When Ba2CaCl6 (Immm) is calculated with PBEsol, harmonic, the ratio of upper to lower edge frequency of the lowest phonon band gap (PBEsol, 1 if no gap) is 1, the harmonic ZPVE at the GGA-PBEsol level is 23.9 meV/atom, the PBEsol vibrational entropy S_vib at 298 K is 358.2 J/(mol K) and the vibrational heat capacity at 298 K from PBEsol harmonic phonon calculations is 216.9 J/(mol K).
We ran PBEsol, harmonic on Pb₂InTl (#166) and found that its ratio of upper to lower edge frequency of the lowest phonon band gap (PBEsol, 1 if no gap) is 1, its harmonic ZPVE at the GGA-PBEsol level is 9.8 meV/atom and its PBEsol vibrational entropy S_vib at 298 K is 244.4 J/(mol K).
We ran PBEsol, harmonic on Al₄AuPd (#141) and found that its ratio of upper to lower edge frequency of the lowest phonon band gap (PBEsol, 1 if no gap) is 1.28, its harmonic ZPVE at the GGA-PBEsol level is 37.9 meV/atom and its PBEsol vibrational entropy S_vib at 298 K is 177.0 J/(mol K).
We ran PBEsol, harmonic on BeHfSi (#194) (element: Hf) and found that its ratio of upper to lower edge frequency of the lowest phonon band gap (PBEsol, 1 if no gap) is 1.77, its harmonic ZPVE at the GGA-PBEsol level is 64.2 meV/atom, its PBEsol vibrational entropy S_vib at 298 K is 62.1 J/(mol K), its average Hf vibrational frequency (PBEsol) is 132 cm⁻¹, its hafnium mean force constant ⟨F⟩ calculated with PBEsol is 202 N/m and its one-dimensional root mean square displacement of hafnium atoms at 0 K (PBEsol) is 0.0278 Å.
When Mg₂NaKF₆ (#146) is calculated with PBEsol, harmonic, the ratio of upper to lower edge frequency of the lowest phonon band gap (PBEsol, 1 if no gap) is 1, the harmonic ZPVE at the GGA-PBEsol level is 47.4 meV/atom, the PBEsol vibrational entropy S_vib at 298 K is 258 J/(mol K) and the vibrational heat capacity at 298 K from PBEsol harmonic phonon calculations is 215 J/(mol K).
We ran PBEsol, harmonic on La4Si2Bi (I-42d) and found that its ratio of upper to lower edge frequency of the lowest phonon band gap (PBEsol, 1 if no gap) is 1.16, its harmonic ZPVE at the GGA-PBEsol level is 22.1 meV/atom and its PBEsol vibrational entropy S_vib at 298 K is 298.9 J/(mol K).
We ran PBEsol, harmonic on ScBe (Pm-3m) and found that its ratio of upper to lower edge frequency of the lowest phonon band gap (PBEsol, 1 if no gap) is 1.1, its harmonic ZPVE at the GGA-PBEsol level is 50.5 meV/atom and its PBEsol vibrational entropy S_vib at 298 K is 46.0 J/(mol K).
As measured, PbI2 (P-3m1) has a standard entropy of 174.9 J/(mol K) (hexagonal, 298 K). We ran PBEsol, harmonic on 2H-PbI₂ and found that its ratio of upper to lower edge frequency of the lowest phonon band gap (PBEsol, 1 if no gap) is 1.35, its harmonic ZPVE at the GGA-PBEsol level is 11.7 meV/atom and its PBEsol vibrational entropy S_vib at 298 K is 174.9 J/(mol K).
We ran PBEsol, harmonic on SnTa₂ (#62) (element: Sn) and found that its ratio of upper to lower edge frequency of the lowest phonon band gap (PBEsol, 1 if no gap) is 1, its harmonic ZPVE at the GGA-PBEsol level is 25.5 meV/atom, its PBEsol vibrational entropy S_vib at 298 K is 111.3 J/(mol K), its average Sn vibrational frequency (PBEsol) is 157 cm⁻¹, its tin mean force constant ⟨F⟩ calculated with PBEsol is 184 N/m and its one-dimensional root mean square displacement of tin atoms at 0 K (PBEsol) is 0.0321 Å.
In experiments on CaO (Fm-3m), the standard entropy is 39.75 J/(mol K). In experiments on CaO (lime, Fm-3m), the heat capacity is 42.8 J/(mol K) (298 K). When CaO (#140) is calculated with PBEsol, harmonic, the ratio of upper to lower edge frequency of the lowest phonon band gap (PBEsol, 1 if no gap) is 1, the harmonic ZPVE at the GGA-PBEsol level is 54.3 meV/atom, the PBEsol vibrational entropy S_vib at 298 K is 41.8 J/(mol K) and the vibrational heat capacity at 298 K from PBEsol harmonic phonon calculations is 41.8 J/(mol K).
When BaAgCu3Se3 (Cmcm) (element: Cu) is calculated with PBEsol, harmonic, the ratio of upper to lower edge frequency of the lowest phonon band gap (PBEsol, 1 if no gap) is 1.34, the harmonic ZPVE at the GGA-PBEsol level is 21.9 meV/atom, the PBEsol vibrational entropy S_vib at 298 K is 346.4 J/(mol K), the average Cu vibrational frequency (PBEsol) is 122 cm⁻¹, the copper mean force constant ⟨F⟩ calculated with PBEsol is 73 N/m and the one-dimensional root mean square displacement of copper atoms at 0 K (PBEsol) is 0.0554 Å.
When GaBaSi (#187) (at: A) is calculated with PBEsol, harmonic, the ratio of upper to lower edge frequency of the lowest phonon band gap (PBEsol, 1 if no gap) is 1.48, the harmonic ZPVE at the GGA-PBEsol level is 28.1 meV/atom, the PBEsol vibrational entropy S_vib at 298 K is 117.6 J/(mol K) and the lowest PBEsol phonon frequency at the A point (negative if imaginary) is 23 cm⁻¹.
Measurements on FeLiO2 (cubic, Fm-3m) find a standard entropy of 75.3 J/(mol K) (298 K). We ran PBEsol, harmonic on gamma-FeLiO₂ (#141) and found that its ratio of upper to lower edge frequency of the lowest phonon band gap (PBEsol, 1 if no gap) is 1, its harmonic ZPVE at the GGA-PBEsol level is 61.1 meV/atom and its PBEsol vibrational entropy S_vib at 298 K is 77.2 J/(mol K).
We ran PBEsol, harmonic on Rh₂MnZr (#225) and found that its ratio of upper to lower edge frequency of the lowest phonon band gap (PBEsol, 1 if no gap) is 1, its harmonic ZPVE at the GGA-PBEsol level is 30.3 meV/atom, its PBEsol vibrational entropy S_vib at 298 K is 131.6 J/(mol K) and its vibrational heat capacity at 298 K from PBEsol harmonic phonon calculations is 94.4 J/(mol K).
When Zn₃Na₂RbAs₃ (#193) (element: Na) is calculated with PBEsol, harmonic, the ratio of upper to lower edge frequency of the lowest phonon band gap (PBEsol, 1 if no gap) is 1.04, the harmonic ZPVE at the GGA-PBEsol level is 23.9 meV/atom, the PBEsol vibrational entropy S_vib at 298 K is 369.9 J/(mol K), the average Na vibrational frequency (PBEsol) is 100 cm⁻¹, the sodium mean force constant ⟨F⟩ calculated with PBEsol is 14 N/m and the one-dimensional root mean square displacement of sodium atoms at 0 K (PBEsol) is 0.0879 Å.
We ran PBEsol, harmonic on rock-salt SnAs (Fm-3m) and found that its ratio of upper to lower edge frequency of the lowest phonon band gap (PBEsol, 1 if no gap) is 1, its harmonic ZPVE at the GGA-PBEsol level is 20.6 meV/atom, its PBEsol vibrational entropy S_vib at 298 K is 84.6 J/(mol K) and its vibrational heat capacity at 298 K from PBEsol harmonic phonon calculations is 48.6 J/(mol K).
When HfGeTe (#129) (element: Te) is calculated with PBEsol, harmonic, the ratio of upper to lower edge frequency of the lowest phonon band gap (PBEsol, 1 if no gap) is 1, the harmonic ZPVE at the GGA-PBEsol level is 26.0 meV/atom, the PBEsol vibrational entropy S_vib at 298 K is 109.5 J/(mol K), the average Te vibrational frequency (PBEsol) is 135 cm⁻¹, the tellurium mean force constant ⟨F⟩ calculated with PBEsol is 145 N/m and the one-dimensional root mean square displacement of tellurium atoms at 0 K (PBEsol) is 0.0329 Å.
When WTi₂Ge₂ (#127) (element: Ge) is calculated with PBEsol, harmonic, the ratio of upper to lower edge frequency of the lowest phonon band gap (PBEsol, 1 if no gap) is 1, the harmonic ZPVE at the GGA-PBEsol level is 38.7 meV/atom, the PBEsol vibrational entropy S_vib at 298 K is 141.0 J/(mol K), the average Ge vibrational frequency (PBEsol) is 219 cm⁻¹, the germanium mean force constant ⟨F⟩ calculated with PBEsol is 228 N/m and the one-dimensional root mean square displacement of germanium atoms at 0 K (PBEsol) is 0.035 Å.
We ran PBEsol, harmonic on NbLiSi₂ (#139) and found that its ratio of upper to lower edge frequency of the lowest phonon band gap (PBEsol, 1 if no gap) is 1.3, its harmonic ZPVE at the GGA-PBEsol level is 54.5 meV/atom and its PBEsol vibrational entropy S_vib at 298 K is 83.2 J/(mol K).
When WTiLi₂O₆ (#146) is calculated with PBEsol, harmonic, the ratio of upper to lower edge frequency of the lowest phonon band gap (PBEsol, 1 if no gap) is 1.11, the harmonic ZPVE at the GGA-PBEsol level is 70.4 meV/atom, the PBEsol vibrational entropy S_vib at 298 K is 173 J/(mol K) and the vibrational heat capacity at 298 K from PBEsol harmonic phonon calculations is 187 J/(mol K).
When ScCsCl₃ (#194) is calculated with PBEsol, harmonic, the ratio of upper to lower edge frequency of the lowest phonon band gap (PBEsol, 1 if no gap) is 1, the harmonic ZPVE at the GGA-PBEsol level is 26.6 meV/atom, the PBEsol vibrational entropy S_vib at 298 K is 202.5 J/(mol K) and the vibrational heat capacity at 298 K from PBEsol harmonic phonon calculations is 118.5 J/(mol K).
When CuZr₂ (#140) is calculated with PBEsol, harmonic, the ratio of upper to lower edge frequency of the lowest phonon band gap (PBEsol, 1 if no gap) is 1, the harmonic ZPVE at the GGA-PBEsol level is 25.7 meV/atom and the PBEsol vibrational entropy S_vib at 298 K is 112.8 J/(mol K).
When CdYCsSe₃ (#63) (element: Cs) is calculated with PBEsol, harmonic, the ratio of upper to lower edge frequency of the lowest phonon band gap (PBEsol, 1 if no gap) is 1, the harmonic ZPVE at the GGA-PBEsol level is 20.9 meV/atom, the PBEsol vibrational entropy S_vib at 298 K is 266.4 J/(mol K), the average Cs vibrational frequency (PBEsol) is 49 cm⁻¹, the cesium mean force constant ⟨F⟩ calculated with PBEsol is 21 N/m and the one-dimensional root mean square displacement of cesium atoms at 0 K (PBEsol) is 0.0537 Å.
We ran PBEsol, harmonic on TiBa₃S₅ (#140) (element: Ba) and found that its ratio of upper to lower edge frequency of the lowest phonon band gap (PBEsol, 1 if no gap) is 1.79, its harmonic ZPVE at the GGA-PBEsol level is 31.2 meV/atom, its PBEsol vibrational entropy S_vib at 298 K is 334.8 J/(mol K), its average Ba vibrational frequency (PBEsol) is 81 cm⁻¹, its barium mean force constant ⟨F⟩ calculated with PBEsol is 63 N/m and its one-dimensional root mean square displacement of barium atoms at 0 K (PBEsol) is 0.042 Å.
When YCuSn (P63mc) is calculated with PBEsol, harmonic, the ratio of upper to lower edge frequency of the lowest phonon band gap (PBEsol, 1 if no gap) is 1, the harmonic ZPVE at the GGA-PBEsol level is 25.5 meV/atom, the PBEsol vibrational entropy S_vib at 298 K is 111.9 J/(mol K) and the vibrational heat capacity at 298 K from PBEsol harmonic phonon calculations is 72.0 J/(mol K).
We ran PBEsol, harmonic on Mg₄Ca₃Si₄ (#71) and found that its ratio of upper to lower edge frequency of the lowest phonon band gap (PBEsol, 1 if no gap) is 1, its harmonic ZPVE at the GGA-PBEsol level is 38.8 meV/atom and its PBEsol vibrational entropy S_vib at 298 K is 306 J/(mol K).
When MgMnAlH6 (P4/nmm) is calculated with PBEsol, harmonic, the ratio of upper to lower edge frequency of the lowest phonon band gap (PBEsol, 1 if no gap) is 1.05, the harmonic ZPVE at the GGA-PBEsol level is 151.2 meV/atom, the PBEsol vibrational entropy S_vib at 298 K is 92.7 J/(mol K) and the vibrational heat capacity at 298 K from PBEsol harmonic phonon calculations is 109.8 J/(mol K).
We ran PBEsol, harmonic on NaRb₂P (#63) (element: Na) and found that its ratio of upper to lower edge frequency of the lowest phonon band gap (PBEsol, 1 if no gap) is 1.14, its harmonic ZPVE at the GGA-PBEsol level is 18.8 meV/atom, its PBEsol vibrational entropy S_vib at 298 K is 191.6 J/(mol K), its vibrational heat capacity at 298 K from PBEsol harmonic phonon calculations is 97.2 J/(mol K), its average Na vibrational frequency (PBEsol) is 146 cm⁻¹ and its one-dimensional root mean square displacement of sodium atoms at 298 K (PBEsol) is 0.192 Å.
When Cs2Te (Fm-3m) is calculated with PBEsol, harmonic, the ratio of upper to lower edge frequency of the lowest phonon band gap (PBEsol, 1 if no gap) is 1, the harmonic ZPVE at the GGA-PBEsol level is 9.9 meV/atom, the PBEsol vibrational entropy S_vib at 298 K is 182.1 J/(mol K) and the vibrational heat capacity at 298 K from PBEsol harmonic phonon calculations is 74.4 J/(mol K).
When Th₂PbO₄F₂ (#164) is calculated with PBEsol, harmonic, the ratio of upper to lower edge frequency of the lowest phonon band gap (PBEsol, 1 if no gap) is 1, the harmonic ZPVE at the GGA-PBEsol level is 47.4 meV/atom, the PBEsol vibrational entropy S_vib at 298 K is 239.4 J/(mol K) and the vibrational heat capacity at 298 K from PBEsol harmonic phonon calculations is 193.5 J/(mol K).
Measurements on BiNa (P4/mmm) find a standard entropy of 109.6 J/(mol K) (298 K). When BiNa (#123) is calculated with PBEsol, harmonic, the ratio of upper to lower edge frequency of the lowest phonon band gap (PBEsol, 1 if no gap) is 1.24, the harmonic ZPVE at the GGA-PBEsol level is 17.5 meV/atom and the PBEsol vibrational entropy S_vib at 298 K is 97.0 J/(mol K).
When Cd₂LuCsTe₄ (#156) is calculated with PBEsol, harmonic, the ratio of upper to lower edge frequency of the lowest phonon band gap (PBEsol, 1 if no gap) is 1, the harmonic ZPVE at the GGA-PBEsol level is 16.8 meV/atom and the PBEsol vibrational entropy S_vib at 298 K is 396.0 J/(mol K).